First-principles data

1. hexagonal BaAlBO3F2 (P6_3/m), holes: r2SCAN+SOC (remark: The holes are so heavy that they may hop rather than move in bands, which the calculation assumes) (PF/τ)_max (300 K) 22 ×10¹⁰ W/(m K² s), (PF/τ)_max (600 K) 25 ×10¹⁰ W/(m K² s), (PF/τ)_max (900 K) 24 ×10¹⁰ W/(m K² s)